Calculated properties

[PET-OMAD-S+D3(BJ) (machine-learned potential)] WMoS2Se2 [Cm]: cell volume V = 211.2 Å³, number of atoms in the cell = 12, volume per atom = 17.60 Å³